Crystal; Space group; Theory; Remark; Undoped Seebeck coefficient (a, 300 K) [μV/K]; Undoped Seebeck coefficient (a, 600 K) [μV/K]; Undoped Seebeck coefficient (a, 900 K) [μV/K]; Undoped Seebeck coefficient (b, 300 K) [μV/K]; Undoped Seebeck coefficient (b, 600 K) [μV/K]; Undoped Seebeck coefficient (b, 900 K) [μV/K]
orthorhombic PtZrSi; No. 62; r2SCAN + SOC; The undoped crystal's own electrons and holes change the coefficient by 10 μV/K or more up to 10²¹ per cm³ at 300 K, up to 10²¹ at 600 K and up to 10²¹ at 900 K, and the second set's often at heavier doping and lower temperature too. Those values, of which some even have their sign reversed, hang on the overlap, and on giving electrons and holes the same relaxation time. HSE06 gives these bands no gap; 31; 58; 44; -23; -30; -31